Simulation summary

We ran PBEsol on orthorhombic MnFeNi2 in Pmmm, no. 47 and found that its unit-cell volume (Z = 1) is 43.31 Å³.